First-principles data

Al3O3(PO4) in R3m by HSE06 -> magnetic moment 0.00 μB/formula unit
monoclinic VNbO4F2 in P21 by r2SCAN -> magnetic moment per formula unit 0.00 μB
trigonal Ta4CN in P-3m1 by r2SCAN -> total magnetic moment 0.00 μB per formula unit
cubic CoAgP in F-43m by PBEsol -> total magnetic moment 0.18 μB/formula unit